DFT results

Q: What does HSE06 give for interstitial hydrogen in bytízite (Cu3SbSe3)?
A: The transition level above valence band (+1/-1) is 0.46 eV and the transition level below conduction band (+1/-1) is 0.86 eV.

Task: estimate the HSE06 result for a defect pair of antimony substituting for germanium and the germanium vacancy in rutile germanium dioxide.
Answer: transition level above valence band (-2/-3) 1.90 eV and transition level below conduction band (-2/-3) 1.84 eV